Calculated properties

crystal; symmetry; theory; result
monoclinic CaO2 (calcium dioxide); C2/c; DFT (PBEsol); unit cell volume (Z = 4) 146.0 Å³
Mo3SnTe8; Pmm2; rev-vdW-DF2; volume of the conventional unit cell (12 atoms) 326.0 Å³
monoclinic Mo2Br7Cl; Cm; rVV10; "volume of the conventional unit cell 541.6 Å³; number of atoms in the cell 20"
B2 AlPd; Pm-3m; vdW-DF3-opt2; "unit cell volume 28.58 Å³; number of atoms in the cell 2; volume per atom 14.29 Å³"
triclinic Ni5CoFeHf2; P-1; r2SCAN meta-GGA; cell volume V (Z = 1) 114.0 Å³
AlTh2GeTe2; Immm; r2SCAN meta-GGA; "volume of the unit cell (Z = 2) 331.8 Å³; volume per atom 27.65 Å³"
tetragonal ZnPt5Se; P4/mmm; HSE06 hybrid DFT; "unit cell volume 110.5 Å³; number of atoms in the cell 7; volume per atom 15.78 Å³"
trigonal Mo3NbSe4Te4; P3m1; PBE+D3(BJ); "unit cell volume 264.6 Å³; number of atoms in the cell 12; volume per atom 22.05 Å³"